Calculated properties

CdGeO$_3$ [R$\bar{3}$c], under an applied pressure of 10 GPa
functional: PBEsol
relative change in volume ΔV/V$_0$: -4.438 %